Computed values

1. Nb2MnH2 [P-3]: r2SCAN+rVV10 formation energy -0.09 eV per atom
2. AsBeNaO₄ [I4̄, #82]: r2SCANh formation energy -2.10 eV per atom